Calculated properties

Within r²SCAN+SOC, electrons in PdPtS2 (Pmmm) (remark: The undoped crystal's own electrons and holes change the coefficient by 10 μV/K or more up to 10¹⁹ per cm³ at 300 K, up to 10²⁰ at 600 K and up to 10²⁰ at 900 K, and the second set's often at heavier doping and lower temperature too. Those values, of which some even have their sign reversed, hang on the gap, and on giving electrons and holes the same relaxation time. r2SCAN usually makes a gap too narrow. HSE06 gives these bands a gap of 0.96 eV) is found to have a Seebeck coefficient at 300 K (doping 1e+18 per cm³) of -93 μV/K, a Seebeck coefficient at 300 K (doping 1e+19 per cm³) of -293 μV/K, a Seebeck coefficient at 300 K (doping 1e+20 per cm³) of -134 μV/K and a Seebeck coefficient at 300 K (doping 1e+21 per cm³) of -36 μV/K.